Formula  Space group  Functional  Result
BaSr2Al  P4/mmm  r²SCAN  ⟨q_Bader⟩(Ba) -0.17 e; ⟨q_Bader⟩(Sr) 1.03 e; ⟨q_Bader⟩(Al) -1.90 e
CaNb2Al4  I4/mmm  r²SCAN  ⟨q_Bader⟩(Ca) 1.31 e; ⟨q_Bader⟩(Nb) 0.01 e; ⟨q_Bader⟩(Al) -0.33 e
NiMn2V3(PO4)6  R3  r2SCAN+U  ⟨q_Bader⟩(Ni) 1.48 e; ⟨q_Bader⟩(Mn) 1.64 e; ⟨q_Bader⟩(V) 2.32 e; ⟨q_Bader⟩(P) 3.90 e; ⟨q_Bader⟩(O) -1.46 e
YAu2Ga  P63/mmc  r²SCAN  ⟨q_Bader⟩(Y) 1.84 e; ⟨q_Bader⟩(Au) -1.08 e; ⟨q_Bader⟩(Ga) 0.31 e
Zr2CoIrSb2  Pm  r²SCAN  ⟨q_Bader⟩(Zr) 1.62 e; ⟨q_Bader⟩(Co) -0.91 e; ⟨q_Bader⟩(Ir) -1.68 e; ⟨q_Bader⟩(Sb) -0.32 e
Ce2MgCu2  P4/mbm  r²SCAN  ⟨q_Bader⟩(Ce) 1.15 e; ⟨q_Bader⟩(Mg) 0.67 e; ⟨q_Bader⟩(Cu) -1.48 e
C16H16N2O4S  P21  r2SCAN+rVV10  ⟨q_Bader⟩(C) 0.09 e; ⟨q_Bader⟩(H) 0.10 e; ⟨q_Bader⟩(O) -0.90 e; ⟨q_Bader⟩(N) -0.47 e; ⟨q_Bader⟩(S) 1.38 e
monoclinic GaAlO3  C2/m  r²SCAN  ⟨q_Bader⟩(Ga) 1.95 e; ⟨q_Bader⟩(Al) 2.59 e; ⟨q_Bader⟩(O) -1.51 e
Sr4SbI5  C2/m  r2SCAN+rVV10  ⟨q_Bader⟩(Sr) 1.50 e; ⟨q_Bader⟩(Sb) -1.99 e; ⟨q_Bader⟩(I) -0.80 e